Calculated properties

compound; functional; remark; result; observed
YAg(100) (Pm-3m)/HfZrO4(001) (P-1) [baddeleyite (001)]; r2SCAN+rVV10; this method failed a lab check: work of separation; work of separation 3.06 J m⁻²; -
AgCu2PS4(110) (Pmn2_1)/ScPdSb(100) (F-43m); r2SCAN+rVV10; -; "work of separation 0.827 J m⁻²; minimum atom–atom distance between film and substrate 2.44 Å; interface dipole 0.249 eV"; -
Ga4GeO8(20-1) (C2/m)/CdSe(0001)A (P6_3mc); r2SCAN+rVV10; -; "work of separation 0.936 J m⁻²; minimum atom–atom distance between film and substrate 2.25 Å; interface dipole 1.55 eV"; -
NbN(10-10) (P-6m2)/GeAsSe(001) (Pnna), lattice match 2; r2SCAN+rVV10; this method failed a lab check: work of separation; work of separation 0.322 J m⁻²; -
SrMg(110) (Pm-3m)/InGaAs2(100) (P-4m2) [zincblende (110)]; r2SCAN+rVV10; this method failed a lab check: work of separation; work of separation 1.80 J m⁻²; -
P63/mmc Nb2AlC(0001) on I41/a CaZnF4(101); r2SCAN+rVV10; this method failed a lab check: work of separation; work of separation 1.97 J m⁻²; -
LaPt2(100) (Fd-3m)/Ir3Si4(100) (Pnma); r2SCAN+rVV10; -; "work of separation 3.25 J m⁻²; minimum atom–atom distance between film and substrate 2.29 Å; contact potential difference (CPD) -0.49 eV"; -
F-43m InSb(100) on P63/mmc BaAgP(10-10), fit 2; r2SCAN+rVV10; -; "work of separation 0.924 J m⁻²; minimum atom–atom distance between film and substrate 2.67 Å; interface dipole 0.348 eV"; -
Im-3m Na(110) on Pm-3m CoGa(110), fit 2; r2SCAN+rVV10; -; "work of separation 1.46 J m⁻²; minimum atom–atom distance between film and substrate 2.84 Å; contact potential difference (CPD) -2.01 eV"; -
Hf(0001) (P6_3/mmc)/Al4C3(0001) (R-3m); r2SCAN+rVV10; this method failed a lab check: work of separation; work of separation 3.15 J m⁻²; -
CuAlTe2(110) (I-42d)/BN(110) (F-43m); r2SCAN+rVV10; -; "work of separation 0.346 J m⁻²; minimum atom–atom distance between film and substrate 2.05 Å; interface dipole -0.188 eV"; -
Pm-3m FeNi3(100) on P4/mbm YB4(001); r2SCAN+rVV10; -; "work of separation 4.57 J m⁻²; minimum atom–atom distance between film and substrate 1.96 Å; contact potential difference (CPD) 0.0803 eV"; -
HfC(100) (Fm-3m)/AgInS2(110) (I-42d); r2SCAN+rVV10; this method failed a lab check: work of separation; work of separation 0.90 J m⁻²; -
Zr2InN(0001) (P6_3/mmc)/Bi2Se3(0001) (R-3m); r2SCAN+rVV10; this method failed a lab check: work of separation; work of separation 2.93 J m⁻²; -
LaGa2(10-12) (P6/mmm)/BaTiO3(100) (P4mm); r2SCAN+rVV10; this method failed a lab check: work of separation; work of separation 2.17 J m⁻²; -
TiSi2(001) (Fddd)/NbSi2(0001) (P6_222); r2SCAN+rVV10; -; "work of separation 4.91 J m⁻²; minimum atom–atom distance between film and substrate 2.55 Å; contact potential difference (CPD) -0.47 eV"; -
CaTiO3(100)/Pt(111) interface; r2SCAN+rVV10; this method failed a lab check: a work of adhesion's change between two substrates; "work of separation 1.15 J m⁻²; adhesion work (no more than twice the surface energy of the metal) 1.15 J m⁻²; wetting angle 117 deg"; -
P-3m1 MgI2(0001) on F-43m AlAs(111)A; r2SCAN+rVV10; -; "work of separation 0.29 J m⁻²; minimum atom–atom distance between film and substrate 3.36 Å; interface dipole -0.70 eV"; -
CuI(110) (F-43m)/KDyS2(10-14) (R-3m); r2SCAN+rVV10; -; "work of separation 0.462 J m⁻²; minimum atom–atom distance between film and substrate 2.19 Å; interface dipole 1.51 eV"; -
tetragonal zirconia-structured ZrO2(101)/Cu(001) interface; r2SCAN+rVV10; this method failed a lab check: a work of adhesion's change between two substrates; "work of separation 1.07 J m⁻²; adhesion work (no more than twice the surface energy of the metal) 1.07 J m⁻²; wetting angle 118 deg"; Cu on ZrO2: work of adhesion 0.65 J/m² (liquid metal)
Mo2C(111)/Ca(111) interface; r2SCAN+rVV10; -; "work of separation 2.33 J m⁻²; adhesion work (no more than twice the surface energy of the metal) 1.12 J m⁻²; wetting angle 0 deg; interfacial separation 1.64 Å"; -
Bi2Ir2O7(100) (Fd-3m)/NiSi(001) (Pnma); r2SCAN+rVV10; -; "work of separation 3.35 J m⁻²; minimum atom–atom distance between film and substrate 1.62 Å; contact potential difference (CPD) -0.260 eV"; -
Bi2Te3(0001) (R-3m)/Ge2Sb2Te5(0001) (P-3m1); r2SCAN+rVV10; -; "work of separation 0.33 J m⁻²; minimum atom–atom distance between film and substrate 3.92 Å"; -
PrMg2(111) (Fd-3m)/Ru4Si3(001) (Pnma); r2SCAN+rVV10; -; "work of separation 3.18 J m⁻²; minimum atom–atom distance between film and substrate 2.58 Å; contact potential difference (CPD) -1.32 eV"; -
ZnSnSb2(110) (I-42d)/InAs(110) (F-43m); r2SCAN+rVV10; -; "work of separation 1.33 J m⁻²; d_min across the interface 2.41 Å; interface dipole 0.00 eV"; -
TiAl(101) (P4/mmm)/CuAu3(111) (Pm-3m); r2SCAN+rVV10; -; "work of separation 3.50 J m⁻²; minimum atom–atom distance between film and substrate 2.68 Å; contact potential difference (CPD) -0.75 eV"; -
Bi2GeTe4(0001) (R-3m)/Si(110) (Fd-3m), lattice match 2; r2SCAN+rVV10; -; "work of separation 0.752 J m⁻²; minimum atom–atom distance between film and substrate 2.51 Å; interface dipole 0.0945 eV"; -
LuN(100) (Fm-3m)/SrTiO3(100) (Pm-3m); r2SCAN+rVV10; -; "work of separation 1.73 J m⁻²; minimum atom–atom distance between film and substrate 2.12 Å; interface dipole -1.28 eV"; -
TaB(111)/K(110) interface; r2SCAN+rVV10; -; "work of separation 1.07 J m⁻²; adhesion work (no more than twice the surface energy of the metal) 0.26 J m⁻²; wetting angle 0 deg; interfacial separation 2.59 Å"; -
Rh(111) (Fm-3m)/NaI(100) (Fm-3m); r2SCAN+rVV10; this method failed a lab check: work of separation; work of separation 0.754 J m⁻²; -
RbAgO(100) (I4/mmm)/InP(110) (F-43m); r2SCAN+rVV10; -; "work of separation 0.653 J m⁻²; minimum atom–atom distance between film and substrate 2.10 Å; interface dipole -2.32 eV"; -
La2O3(0001) (P-3m1)/AlAs(111)A (F-43m); r2SCAN+rVV10; -; "work of separation 1.96 J m⁻²; minimum atom–atom distance between film and substrate 1.83 Å; interface dipole -1.97 eV"; -